Computed values

At the DFT-r2SCAN level, La2NiRh3Ge4 [#115] shows a magnetization M of 0.00 μB/atom.
At the r2SCAN with spin–orbit coupling level, p-type carriers in monoclinic perovskite BiScO3 shows a thermoelectric power at room temperature and a carrier density of 1e+18 cm⁻³ of 700 μV/K, a thermoelectric power at room temperature and a carrier density of 1e+19 cm⁻³ of 502 μV/K, a thermoelectric power at room temperature and a carrier density of 1e+20 cm⁻³ of 309 μV/K and a thermoelectric power at room temperature and a carrier density of 1e+21 cm⁻³ of 142 μV/K.